DFT results

Compound, Symmetry, Method, Remark, Result
Nb(110) [Im-3m]/MgWO4(010) [P2/c] interface, -, r2SCAN+rVV10, this method failed a lab check: work of separation, work of separation (WoS) 1.58 J/m²
Ba3In2P4, "C2/c, monoclinic", HSEsol, -, net magnetic moment μ 0.0 μB/atom
Cs4Ca3InCl12, "Im-3m, cubic", r2SCAN+rVV10, -, Vzz(Cs) 0.076 ×10²¹ V/m²; EFG asymmetry parameter η at the Cs site 0.02; Cs quadrupolar coupling magnitude 0.0063 MHz; highest zero-field quadrupole resonance frequency of the Cs nuclei 0.0014 MHz; Vzz(Ca) 0.081 ×10²¹ V/m²; EFG asymmetry parameter η at the Ca site 0.01
NH4VBr3, "P63, hexagonal", r2SCAN+U+rVV10, -, electron DOS mass mde 11 m0; effective density of states at the conduction band edge at room temperature 9.4e+20 cm⁻³; energy difference from the first conduction band to the next with the same spin 0.00 eV; hole eff. mass 6.9 m0; valence band DOS mass 10 m0; valence band effective density of states Nv at room temperature 8.4e+20 cm⁻³
KEuIrH6, F-43m, DFT-r2SCAN, -, net magnetic moment μ 0.8 μB/atom
TiRuIr2, "P4/mmm, tetragonal", DFT-r2SCAN, -, imaginary part of the interband dielectric function at 3 eV 32; imaginary part of the interband dielectric function at 5 eV 8.3
Cr2Te4O11, P21/c, r2SCAN+U and HSE06, has imaginary modes, high-frequency dielectric constant 4.10; index of refraction (n) 2.03; birefringence 0.088; R (below Eg) 0.115; optical polarizability 31.3 Å³ per formula unit; largest ωLO among the polar modes 846 1/cm
IrPSe, "Pmn21, orthorhombic", r2SCAN with spin–orbit coupling, -, spin splitting ΔEVB 98 meV; conduction-band spin splitting 0.00 meV; CB spin-splitting coefficient α 0.19 eV Å
LaPd2, P6/mmm, DFT-r2SCAN, -, unscreened Drude ħω_p 4.03 eV; minimum unscreened plasma energy over polarizations 3.40 eV; energy of the lowest plasmon mode 9.36 eV; solar absorptance αs (opaque) 50 %; luminous transmittance T_lum for a 10 nm thin film 18 %; spectral width of the hyperbolic regime 0.00 eV
SrRuF6, R-3m, DFT-r2SCAN, -, Bader partial charge averaged over Sr sites 1.79 e; Bader partial charge averaged over Ru sites 2.20 e; Bader partial charge averaged over F sites -0.67 e
CoRh2, "Cm, monoclinic", DFT-r2SCAN, -, Co 3d contribution to N(EF) in states per eV per Co atom 0.98; Rh 4d contribution to N(EF) in states per eV per Rh atom 0.97
Cr3CoNi12, "P4/mmm, tetragonal", DFT-r2SCAN, -, average volume per atom 11 Å^3/atom